With DFT (LDA), we obtain for SnPbBi2O4Cl2 [Amm2] a unit cell volume (Z = 2) of 360.6 Å³.

With DFT-r2SCAN, we obtain for CRu2Si2Y2 [C2/m] a conventional cell volume of 234.8 Å³ and a number of atoms in the cell of 14.

Calculations on aluminium [P6/mmm] with DFT-HSE06 yield a unit cell volume of 50.88 Å³ and a number of atoms in the cell of 3.

With DFT-r2SCAN, we obtain for MgPtSn [R-3m] a cell volume V (hexagonal axes) of 379.3 Å³ and a number of formula units Z of 6.

With DFT-PBEsol, we obtain for palmierite-type Ba3Nb2O8 [R-3m] a unit cell volume (hexagonal axes) of 667.3 Å³, a number of formula units Z of 3 and a volume per atom of 17.11 Å³.

With DFT-PBE, we obtain for Cl2Na4Te2Zn [I4/mmm] a cell volume (18 atoms) of 512.4 Å³.

Calculations on Cu3IrSc4 [P4/mmm] with DFT-PBEsol yield a unit cell volume of 131.5 Å³ and a number of formula units Z of 1.

With DFT-PBE, we obtain for Zn2Bi [P63/mmc] a volume of the conventional unit cell (Z = 2) of 134.8 Å³ and a volume per atom of 22.46 Å³.